At the r2SCAN with HSE06 band edges level, the N(Si) defect in tetragonal Ga2SiS (space group I-42d, #122) shows a transition level above valence band (+1/-1) of 1.40 eV and a transition level below conduction band (+1/-1) of 0.72 eV.
At the hybrid DFT (HSE06) level, Ga(Hf)–Al(Zr) in ordered Hf0.5Zr0.5O2 (space group Pc, #7) (alloy with ordered site occupancy) (remark: some electrons of Al_Zr–Ga_Hf(-4) may be the host's own; the host may rearrange around Al_Zr–Ga_Hf(-4)) shows a net spin moment (charge -4) of 0 μB.